First-principles data

We ran GGA-PBEsol on InNbO4 [Cmmm, orthorhombic] and found that its lowest ω_opt(Γ) (< 0 if imaginary) is -88.85 1/cm. When InAl4Sb5 [R3m, rhombohedral] is calculated with GGA-PBEsol, the lowest ω_opt(Γ) (< 0 if imaginary) is 29.66 1/cm. We ran MACE-MPA-0 (machine-learned potential) on Al5P2Sb3 [Imm2, orthorhombic] and found that its lowest ω_opt(Γ) (< 0 if imaginary) is 57.71 1/cm. When Cr2CP2 [R-3m] is calculated with r²SCAN+D3(BJ), the lowest ω_opt(Γ) (< 0 if imaginary) is 163.8 1/cm.